Crystal; Space group; Functional; Wire-grid polarizer extinction ratio at 193 nm [dB]; WGP transmission T (λ = 193 nm) [%]
Co2MgLa6; Immm; Meep, on r2SCAN; 6.6; 23